DFT results

tetragonal TiPd5Cu2 (I4/mmm) | DFT-r2SCAN | interband imaginary permittivity ε″ at 0.5 eV: 45 | interband imaginary permittivity ε″ at 0.75 eV: 61 | interband imaginary permittivity ε″ at 1 eV: 69 | interband imaginary permittivity ε″ at 1.25 eV: 58 | interband imaginary permittivity ε″ at 1.5 eV: 50 | interband imaginary permittivity ε″ at 2 eV: 36
trigonal ScPd2ZnAl2 (P-3m1) | DFT-r2SCAN | interband imaginary permittivity ε″ at 3 eV: 10 | interband imaginary permittivity ε″ at 5 eV: 7.3
hexagonal Cr4AuGaC2 (P-6m2) | DFT-r2SCAN | interband imaginary permittivity ε″ at 3 eV: 13 | interband imaginary permittivity ε″ at 5 eV: 12
orthorhombic Y3RhPt2In2Ge (Amm2) | DFT-r2SCAN | interband imaginary permittivity ε″ at 3 eV: 15 | interband imaginary permittivity ε″ at 5 eV: 8.4
rhombohedral SrPd12Si6 (R-3m) | DFT-r2SCAN | interband imaginary permittivity ε″ at 3 eV: 9.3 | interband imaginary permittivity ε″ at 5 eV: 6.3
tetragonal MgRhGa (I4mm) | DFT-r2SCAN | interband imaginary permittivity ε″ at 0.5 eV: 31 | interband imaginary permittivity ε″ at 0.75 eV: 22 | interband imaginary permittivity ε″ at 1 eV: 15 | interband imaginary permittivity ε″ at 1.25 eV: 15 | interband imaginary permittivity ε″ at 1.5 eV: 20 | interband imaginary permittivity ε″ at 2 eV: 13
BaNiSn2 (R-3m) | DFT-r2SCAN | interband imaginary permittivity ε″ at 0.5 eV: 19 | interband imaginary permittivity ε″ at 0.75 eV: 23 | interband imaginary permittivity ε″ at 1 eV: 15 | interband imaginary permittivity ε″ at 1.25 eV: 12 | interband imaginary permittivity ε″ at 1.5 eV: 11 | interband imaginary permittivity ε″ at 2 eV: 8.0
La2Rh5Cu5 (Pmmm) | DFT-r2SCAN | interband imaginary permittivity ε″ at 0.5 eV: 75 | interband imaginary permittivity ε″ at 0.75 eV: 53 | interband imaginary permittivity ε″ at 1 eV: 45 | interband imaginary permittivity ε″ at 1.25 eV: 45 | interband imaginary permittivity ε″ at 1.5 eV: 33 | interband imaginary permittivity ε″ at 2 eV: 23
cubic HfCoPtZn (F-43m) | DFT-r2SCAN | interband imaginary permittivity ε″ at 3 eV: 12 | interband imaginary permittivity ε″ at 5 eV: 11
cubic Ir7Al (Fm-3m) | DFT-r2SCAN | interband imaginary permittivity ε″ at 3 eV: 15 | interband imaginary permittivity ε″ at 5 eV: 9.8
hexagonal Sr2Ge (distrontium germanide) (P63/mmc) | DFT-r2SCAN | interband imaginary permittivity ε″ at 0.5 eV: 1.7 | interband imaginary permittivity ε″ at 0.75 eV: 2.1 | interband imaginary permittivity ε″ at 1 eV: 7.0 | interband imaginary permittivity ε″ at 1.25 eV: 12 | interband imaginary permittivity ε″ at 1.5 eV: 13 | interband imaginary permittivity ε″ at 2 eV: 19
La2Pd4BiAs3 (P-4m2) | DFT-r2SCAN | interband imaginary permittivity ε″ at 3 eV: 11 | interband imaginary permittivity ε″ at 5 eV: 8.2
Sc3Pd2Au2 (C2/m) | DFT-r2SCAN | interband imaginary permittivity ε″ at 3 eV: 13 | interband imaginary permittivity ε″ at 5 eV: 9.2
tetragonal ScMnCoP2 (I-4m2) | DFT-r2SCAN | interband imaginary permittivity ε″ at 0.5 eV: 34 | interband imaginary permittivity ε″ at 0.75 eV: 41 | interband imaginary permittivity ε″ at 1 eV: 26 | interband imaginary permittivity ε″ at 1.25 eV: 23 | interband imaginary permittivity ε″ at 1.5 eV: 20 | interband imaginary permittivity ε″ at 2 eV: 14
Ca2Pt3CuAl4 (P-4m2) | DFT-r2SCAN | interband imaginary permittivity ε″ at 3 eV: 4.4 | interband imaginary permittivity ε″ at 5 eV: 6.2
tetragonal AcRuIrGe2 (I-4m2) | DFT-r2SCAN | interband imaginary permittivity ε″ at 0.5 eV: 17 | interband imaginary permittivity ε″ at 0.75 eV: 16 | interband imaginary permittivity ε″ at 1 eV: 23 | interband imaginary permittivity ε″ at 1.25 eV: 20 | interband imaginary permittivity ε″ at 1.5 eV: 14 | interband imaginary permittivity ε″ at 2 eV: 15
orthorhombic CaScGa2 (Amm2) | DFT-r2SCAN | interband imaginary permittivity ε″ at 0.5 eV: 32 | interband imaginary permittivity ε″ at 0.75 eV: 20 | interband imaginary permittivity ε″ at 1 eV: 19 | interband imaginary permittivity ε″ at 1.25 eV: 34 | interband imaginary permittivity ε″ at 1.5 eV: 21 | interband imaginary permittivity ε″ at 2 eV: 17
tetragonal SrAu2Ge2 (I4/mmm) | DFT-r2SCAN | interband imaginary permittivity ε″ at 0.5 eV: 19 | interband imaginary permittivity ε″ at 0.75 eV: 17 | interband imaginary permittivity ε″ at 1 eV: 11 | interband imaginary permittivity ε″ at 1.25 eV: 8.1 | interband imaginary permittivity ε″ at 1.5 eV: 7.1 | interband imaginary permittivity ε″ at 2 eV: 12
YRh4Zn3 (P4/mmm) | DFT-r2SCAN | interband imaginary permittivity ε″ at 3 eV: 14 | interband imaginary permittivity ε″ at 5 eV: 7.0
TiIr6Zn5 (Immm) | DFT-r2SCAN | interband imaginary permittivity ε″ at 3 eV: 19 | interband imaginary permittivity ε″ at 5 eV: 7.2
Ba2ScHfSe6 (Fm-3m) | r²SCAN+rVV10 | interband imaginary permittivity ε″ at 0.5 eV: 4.9 | interband imaginary permittivity ε″ at 0.75 eV: 1.1 | interband imaginary permittivity ε″ at 1 eV: 0.36 | interband imaginary permittivity ε″ at 1.25 eV: 0.14 | interband imaginary permittivity ε″ at 1.5 eV: 0.78 | interband imaginary permittivity ε″ at 2 eV: 3.5
tetragonal CoNi2Rh (I-4m2) | DFT-r2SCAN | interband imaginary permittivity ε″ at 0.5 eV: 58 | interband imaginary permittivity ε″ at 0.75 eV: 38 | interband imaginary permittivity ε″ at 1 eV: 45 | interband imaginary permittivity ε″ at 1.25 eV: 44 | interband imaginary permittivity ε″ at 1.5 eV: 41 | interband imaginary permittivity ε″ at 2 eV: 30
Ta4Ni9Cu3 (Pmm2) | DFT-r2SCAN | interband imaginary permittivity ε″ at 3 eV: 22 | interband imaginary permittivity ε″ at 5 eV: 11
monoclinic Hf2Ni6Pt (C2/m) | DFT-r2SCAN | interband imaginary permittivity ε″ at 3 eV: 17 | interband imaginary permittivity ε″ at 5 eV: 8.1